Simulation summary

- tetragonal VNi (P4/mmm, #123): DFT (r2SCAN) bulk modulus K 225 GPa
- rhombohedral Tl3AsSe3 (R3m, #160): r2SCAN0 bulk modulus K 18 GPa
- orthorhombic ScCrO3 (Pnma, #62): r2SCAN+U bulk modulus K 217 GPa
- VCrB3 (Cmcm): DFT (r2SCAN) bulk modulus K 259 GPa
- cubic In3Te4 (P-43m, #215): r2SCAN+rVV10 bulk modulus K 20 GPa
- MgCd4SeTe4 (Cm): PET-MAD-S 1.6 (machine-learned potential) bulk modulus K 39 GPa
- cubic SrPd4Sb12 (Im-3, #204): r2SCAN+rVV10 bulk modulus K 80 GPa
- monoclinic BaSr2S3 (C2/c, #15): MACE-MPA-0 (machine-learned potential) bulk modulus K 45 GPa
- La2CrAlO6 (P4/mmm), on the lattice of Ac2CrAlO6: CHGNet 0.3.0 (machine-learned potential) bulk modulus K 151 GPa
- MgTeO4 (P21/c): DFT (r2SCAN) bulk modulus K 148 GPa
- Zr3P (Pnma): DFT-PBEsol bulk modulus K 131 GPa
- cubic ordered In0.875Al0.125Sb (F-43m, #216): r2SCAN+rVV10 bulk modulus K 47 GPa